Calculated properties

We ran r2SCAN+U shifted to the HSE06 gap on MnFe7(PO4)8 in #6 and found that its direct absorption onset at α = 1 μm⁻¹ is 3.55 eV, its computed absorption edge offset above Eg is 0.32 eV, its direct absorption onset at α = 10 μm⁻¹ is 4.34 eV, its absorption coefficient at 589 nm from direct transitions is 0.00 per μm and its η_max of an ideal 0.5 μm thick solar cell (direct transitions only) is 1.7 %.

We ran r2SCAN shifted to the HSE06 gap on Yb4Ge3O9F6 in Cmcm and found that its direct absorption onset at α = 1 μm⁻¹ is 4.62 eV, its computed absorption edge offset above Eg is 0.03 eV, its direct absorption onset at α = 10 μm⁻¹ is 9.37 eV, its absorption coefficient at 589 nm from direct transitions is 0.00 per μm and its η_max of an ideal 0.5 μm thick solar cell (direct transitions only) is 0.0 %.

We ran r2SCAN shifted to the HSE06 gap on RbGaCr2O8 in #12 and found that its direct absorption onset at α = 1 μm⁻¹ is 3.92 eV, its computed absorption edge offset above Eg is 0.16 eV, its direct absorption onset at α = 10 μm⁻¹ is 4.03 eV, its absorption coefficient at 589 nm from direct transitions is 0.00 per μm and its η_max of an ideal 0.5 μm thick solar cell (direct transitions only) is 0.1 %.

When Cs2Cr4O13 in P21/c is calculated with r2SCAN shifted to the HSE06 gap, the direct absorption onset at α = 1 μm⁻¹ is 3.36 eV, the computed absorption edge offset above Eg is 0.12 eV, the direct absorption onset at α = 10 μm⁻¹ is 3.85 eV, the absorption coefficient at 589 nm from direct transitions is 0.00 per μm and the η_max of an ideal 0.5 μm thick solar cell (direct transitions only) is 1.4 %.

We ran r2SCAN+rVV10 shifted to the HSE06 gap on NdBrF2 in #166 (remark: 4f levels left out) and found that its direct absorption onset at α = 1 μm⁻¹ is 6.29 eV, its computed absorption edge offset above Eg is 0.05 eV, its direct absorption onset at α = 10 μm⁻¹ is 6.48 eV, its absorption coefficient at 589 nm from direct transitions is 0.00 per μm and its η_max of an ideal 0.5 μm thick solar cell (direct transitions only) is 0.0 %.

We ran r2SCAN shifted to the HSE06 gap on Y2InSbO7 in #74 and found that its direct absorption onset at α = 1 μm⁻¹ is 4.90 eV, its computed absorption edge offset above Eg is 0.87 eV, its direct absorption onset at α = 10 μm⁻¹ is 5.58 eV, its absorption coefficient at 589 nm from direct transitions is 0.00 per μm and its η_max of an ideal 0.5 μm thick solar cell (direct transitions only) is 0.0 %.

When AmS2O9 in #2 is calculated with r2SCAN shifted to the HSE06 gap, the direct absorption onset at α = 1 μm⁻¹ is 2.80 eV, the computed absorption edge offset above Eg is 0.02 eV, the direct absorption onset at α = 10 μm⁻¹ is 2.93 eV, the absorption coefficient at 589 nm from direct transitions is 0.00 per μm and the η_max of an ideal 0.5 μm thick solar cell (direct transitions only) is 7.0 %.

We ran r2SCAN shifted to the HSE06 gap + SOC on Cs3Sr2PbBr9 in #164 and found that its direct absorption onset at α = 1 μm⁻¹ is 4.16 eV, its computed absorption edge offset above Eg is 0.08 eV, its direct absorption onset at α = 10 μm⁻¹ is 4.22 eV, its absorption coefficient at 589 nm from direct transitions is 0.00 per μm and its η_max of an ideal 0.5 μm thick solar cell (direct transitions only) is 0.0 %.

We ran r2SCAN shifted to the HSE06 gap + SOC on BiAlCl6 in #14 and found that its direct absorption onset at α = 1 μm⁻¹ is 4.26 eV, its computed absorption edge offset above Eg is 0.18 eV, its direct absorption onset at α = 10 μm⁻¹ is 4.28 eV, its absorption coefficient at 589 nm from direct transitions is 0.00 per μm and its η_max of an ideal 0.5 μm thick solar cell (direct transitions only) is 0.0 %.

We ran r2SCAN shifted to the HSE06 gap on Rb2B2P2O9 in P-1 and found that its direct absorption onset at α = 1 μm⁻¹ is 8.37 eV, its computed absorption edge offset above Eg is 0.83 eV, its direct absorption onset at α = 10 μm⁻¹ is 9.46 eV, its absorption coefficient at 589 nm from direct transitions is 0.00 per μm and its η_max of an ideal 0.5 μm thick solar cell (direct transitions only) is 0.0 %.

We ran r2SCAN shifted to the HSE06 gap + SOC on Li2CdI4 in #82 and found that its direct absorption onset at α = 1 μm⁻¹ is 3.68 eV, its computed absorption edge offset above Eg is 0.03 eV, its direct absorption onset at α = 10 μm⁻¹ is 4.30 eV, its absorption coefficient at 589 nm from direct transitions is 0.00 per μm and its η_max of an ideal 0.5 μm thick solar cell (direct transitions only) is 0.6 %.

When CaCu2F6 in C2/m is calculated with r2SCAN shifted to the HSE06 gap, the direct absorption onset at α = 1 μm⁻¹ is 5.03 eV, the computed absorption edge offset above Eg is 0.05 eV, the direct absorption onset at α = 10 μm⁻¹ is 5.52 eV, the absorption coefficient at 589 nm from direct transitions is 0.00 per μm and the η_max of an ideal 0.5 μm thick solar cell (direct transitions only) is 0.0 %.

We ran r2SCAN shifted to the HSE06 gap on K2Cr2HAsO10 in #145 and found that its direct absorption onset at α = 1 μm⁻¹ is 4.41 eV, its computed absorption edge offset above Eg is 0.02 eV, its direct absorption onset at α = 10 μm⁻¹ is 4.56 eV, its absorption coefficient at 589 nm from direct transitions is 0.00 per μm and its η_max of an ideal 0.5 μm thick solar cell (direct transitions only) is 0.0 %.

We ran r2SCAN+rVV10 shifted to the HSE06 gap on TlCeSiS4 in P-1 and found that its direct absorption onset at α = 1 μm⁻¹ is 3.38 eV, its computed absorption edge offset above Eg is 0.06 eV, its direct absorption onset at α = 10 μm⁻¹ is 5.60 eV, its absorption coefficient at 589 nm from direct transitions is 0.00 per μm and its η_max of an ideal 0.5 μm thick solar cell (direct transitions only) is 0.6 %.

We ran r2SCAN+rVV10 shifted to the HSE06 gap on C4H14Cl4N2Pd in #14 and found that its direct absorption onset at α = 1 μm⁻¹ is 2.93 eV, its computed absorption edge offset above Eg is 0.03 eV, its direct absorption onset at α = 10 μm⁻¹ is 2.93 eV, its absorption coefficient at 589 nm from direct transitions is 0.00 per μm and its η_max of an ideal 0.5 μm thick solar cell (direct transitions only) is 5.4 %.

We ran r2SCAN+U shifted to the HSE06 gap on K2Co(NO2)2Cl2 in P-1 and found that its direct absorption onset at α = 1 μm⁻¹ is 3.69 eV, its computed absorption edge offset above Eg is 0.21 eV, its direct absorption onset at α = 10 μm⁻¹ is 4.63 eV, its absorption coefficient at 589 nm from direct transitions is 0.00 per μm and its η_max of an ideal 0.5 μm thick solar cell (direct transitions only) is 0.5 %.